First-principles data

Within PET-OMat-S (machine-learned potential), Y5Te (P4/mmm) is found to have a volume of the unit cell (6 atoms) of 185.4 Å³.

Zn2InGe2As5 (No. 20) was studied in r2SCAN+rVV10, where its conventional cell volume equals 935.2 Å³, its number of formula units Z equals 4 and its volume per atom equals 23.38 Å³.

anti-CdCl2-type Cs2O was studied in SevenNet-l3i5+D3(BJ) (machine-learned potential), where its cell volume (hexagonal axes) equals 309.3 Å³, its number of atoms in the cell equals 9 and its volume per atom equals 34.37 Å³.

SnPbAuI7 (No. 1) was studied in PBEsol, where its unit cell volume (10 atoms) equals 373.1 Å³.

Within r2SCAN+rVV10, YSc2Au3 (P4/mmm) is found to have a unit cell volume of 121.5 Å³ and a number of formula units Z of 1.

L21 Ni2NbGa was studied in PBEsol, where its cell volume (Z = 4) equals 206.6 Å³.

Hf3TiPd2 (No. 99) was studied in HSE06, where its unit cell volume equals 111.7 Å³, its number of formula units Z equals 1 and its volume per atom equals 18.61 Å³.

Within BEEF-vdW, Ga2AlIn5N8 (P1) is found to have a unit-cell volume (16 atoms) of 228.6 Å³.

Sr2CaIn2As4 (C2/m) was studied in r2SCAN+rVV10, where its conventional cell volume equals 484.4 Å³ and its number of formula units Z equals 2.

HfRh4Zn2Al (No. 123) was studied in PET-MAD-S 1.6 (machine-learned potential), where its unit cell volume (Z = 1) equals 114.2 Å³ and its volume per atom equals 14.27 Å³.

Ta2VCN2 (No. 6) was studied in HSE06, where its unit-cell volume equals 64.33 Å³ and its number of atoms in the cell equals 6.

Within r2SCAN, Sc3RuLiAg (No. 139) is found to have a unit cell volume (Z = 4) of 451.4 Å³.

In3GaP4 (No. 160) was studied in PBEsol, where its conventional cell volume (hexagonal axes) equals 577.5 Å³, its number of formula units Z equals 3 and its volume per atom equals 24.06 Å³.

SrPb (No. 63) was studied in PET-MAD-S 1.6 (machine-learned potential), where its unit cell volume (8 atoms) equals 294.2 Å³.

Bi3Te (No. 25) was studied in r2SCAN+rVV10, where its unit cell volume (Z = 1) equals 134.9 Å³.

Within TM, CaNi2SiAs (I4mm) is found to have a unit cell volume of 152.9 Å³ and a number of formula units Z of 2.